Calculated properties

With DFT (PBEsol), we obtain for orthorhombic ordered Mg₀.₅Zn₀.₅Te (space group Pmn2₁, orthorhombic) a calculated band gap of 1.7 eV.
With DFT (r2SCAN), we obtain for trigonal Tl₄Nb₂O₇ (space group P3̄m1, trigonal) a net moment of 0.0 μB per atom.
With DFT (r2SCAN), we obtain for tetragonal YScMg₂ (space group P4/mmm, tetragonal) a bulk modulus of 48 GPa.
With DFT (r2SCAN), we obtain for orthorhombic SrPdZn₂Sn (space group Imm2, orthorhombic) a states at Fermi level with spin-orbit coupling of 0.37 per eV per atom.